Computed values

## MgZnO2 (space group Pmmn), -1.5% biaxial strain in the (100) plane
PET-OMat-S (machine-learned potential) results
total energy per atom referenced to zero strain: 4.606 meV/atom
direction-averaged in-plane stress σip (positive for tension): -4.999 GPa

## cubic Zr₃SnO₈ (space group P4̄3m), 3d5/2 core orbital of tin
HSE06 results
binding energy relative to the valence band maximum: 480.92 eV